Within r²SCAN+rVV10, Tl<sub>2</sub>ZrB<sub>2</sub>O<sub>6</sub> (R-3m) is found to have a density of 6.68 g cm⁻³, a decomposition energy ΔE<sub>d</sub> (compound minus competing phases) of 0 meV per atom and a cohesive energy E<sub>c</sub> of 6.15 eV/atom. hexagonal GaInO<sub>3</sub> (P6<sub>3</sub>/mmc) was studied in r²SCAN+rVV10, where its density equals 6.76 g cm⁻³, its decomposition energy ΔE<sub>d</sub> (compound minus competing phases) equals -5 meV per atom and its cohesive energy E<sub>c</sub> equals 4.88 eV/atom. Within PBEsol, Ti2CF2 (P-3m1) is found to have a density of 4.05 g cm⁻³ and a Fermi-level density of states of 0.40 per eV per atom. AlTlCs<sub>2</sub>F<sub>6</sub> (Fm-3m) was studied in r²SCAN, where its density equals 5.49 g cm⁻³, its decomposition energy ΔE<sub>d</sub> (compound minus competing phases) equals -18 meV per atom and its cohesive energy E<sub>c</sub> equals 4.44 eV/atom. Mg<sub>3</sub>Ca<sub>7</sub>O<sub>10</sub> (P1) was studied in r²SCAN+U, where its density equals 3.39 g cm⁻³. Within r²SCAN, AgLaCaSi<sub>2</sub> (Cmcm) is found to have a density of 4.83 g cm⁻³, a decomposition energy ΔE<sub>d</sub> (compound minus competing phases) of 45 meV per atom, a cohesive energy E<sub>c</sub> of 4.24 eV/atom and a Fermi-level density of states of 0.44 per eV per atom. Within r²SCAN, LaAuGe (P63mc) is found to have a density of 9.46 g cm⁻³, a cohesive energy E<sub>c</sub> of 4.72 eV/atom and a Fermi-level density of states of 0.19 per eV per atom. Within r²SCAN, H2SiO2 (R-3m) is found to have a density of 1.57 g cm⁻³, a decomposition energy ΔE<sub>d</sub> (compound minus competing phases) of 8 meV per atom and a cohesive energy E<sub>c</sub> of 4.81 eV/atom. Within PBE, Mn<sub>4</sub>MgCu<sub>3</sub>O<sub>12</sub> (Im-3) is found to have a density of 5.57 g cm⁻³, a decomposition energy ΔE<sub>d</sub> (compound minus competing phases) of 77 meV per atom and a cohesive energy E<sub>c</sub> of 4.65 eV/atom. Within r²SCAN, monoclinic CoGe is found to have a density of 8.42 g cm⁻³, a decomposition energy ΔE<sub>d</sub> (compound minus competing phases) of 58 meV per atom, a cohesive energy E<sub>c</sub> of 4.35 eV/atom and a Fermi-level density of states of 0.48 per eV per atom. In experiments on it, the density is 8.24 g/cm³ (Ni3Sn4 type, pycnometric). W<sub>2</sub>TaTi (P4mm) was studied in PBEsol, where its density equals 15.33 g cm⁻³, its mean NN distance equals 2.732 Å, its lattice constant a equals 3.159 Å, its c lattice constant equals 6.473 Å and its mean first-shell distance at the W site equals 2.856 Å. Within r²SCAN, VInCu<sub>2</sub>S<sub>4</sub> (P2) is found to have a density of 3.55 g cm⁻³, a decomposition energy ΔE<sub>d</sub> (compound minus competing phases) of 110 meV per atom and a cohesive energy E<sub>c</sub> of 4.01 eV/atom. Within r²SCAN, AlB2-type TaB<sub>2</sub> is found to have a density of 12.30 g cm⁻³, a cohesive energy E<sub>c</sub> of 7.46 eV/atom and a Fermi-level density of states of 0.31 per eV per atom. Experiment gives it a density of 12.54 g/cm³ and a cohesive energy of 502.9 kcal/mol, or 7.269 eV per atom (derived from formation enthalpy at 298 K). Within r²SCAN, LiCaTl (P-6m2) is found to have a density of 5.37 g cm⁻³, a decomposition energy ΔE<sub>d</sub> (compound minus competing phases) of 38 meV per atom, a cohesive energy E<sub>c</sub> of 2.26 eV/atom and a Fermi-level density of states of 0.70 per eV per atom. ordered Cs<sub>0.5</sub>Rb<sub>0.5</sub>I (R-3m) was studied in r²SCAN+rVV10, where its density equals 3.74 g cm⁻³, its decomposition energy ΔE<sub>d</sub> (compound minus competing phases) equals 22 meV per atom and its cohesive energy E<sub>c</sub> equals 2.86 eV/atom. VCsB<sub>2</sub>O<sub>6</sub> (Cc) was studied in r²SCAN, where its density equals 3.45 g cm⁻³, its decomposition energy ΔE<sub>d</sub> (compound minus competing phases) equals 31 meV per atom and its cohesive energy E<sub>c</sub> equals 6.00 eV/atom.